Calculated properties

Compound; Space group; Method; Result
Co4B3; C2/c; PET-OMat-S (machine-learned potential); "unit-cell volume 231.6 Å³; number of formula units Z 4"
AuRhTa; I4mm; GGA-PBEsol; conventional cell volume (Z = 2) 96.04 Å³
NiCaO3; Pnma; r²SCAN; unit-cell volume (20 atoms) 219.8 Å³
KSr2PbCuO4; P-1; r²SCAN; unit-cell volume (Z = 2) 327.4 Å³
ZnCuF3; R-3c; r²SCAN; "conventional cell volume (hexagonal axes) 343.5 Å³; number of atoms in the cell 30"
NiPd; R-3m; LDA; "volume of the conventional unit cell (hexagonal axes) 74.18 Å³; number of formula units Z 3; volume per atom 12.36 Å³"
Mg3Cd2HgS6; P3m1; GGA-PBEsol; "unit cell volume 284.9 Å³; number of atoms in the cell 12"
Ag4PtNb; F-43m; r²SCAN-L; unit cell volume (24 atoms) 420.1 Å³
Li5AsO; C2/m; r²SCAN+rVV10; "volume of the conventional unit cell (56 atoms) 680.4 Å³; volume per atom 12.15 Å³"
CdI2-type magnesium iodide; -; rev-vdW-DF2; "unit cell volume 102.8 Å³; number of formula units Z 1; volume per atom 34.28 Å³"
Si6Ge2CSn3; Cm; r²SCAN; "cell volume 522.9 Å³; number of formula units Z 2"
NiCr4; Fmmm; GGA-PBEsol; cell volume (Z = 4) 219.6 Å³
Ag2AuPt; R3m; MACE-MPA-0 (machine-learned potential); volume of the unit cell (hexagonal axes, Z = 3) 206.0 Å³
Be15Ni8W6; Fm-3m; r²SCAN; cell volume V (Z = 4) 1132 Å³
AgZrIn; P63/mmc; TM; volume of the conventional unit cell (Z = 2) 120.1 Å³
AlIn2VO6; R3; r²SCAN; "cell volume (hexagonal axes, 30 atoms) 323.2 Å³; volume per atom 10.77 Å³"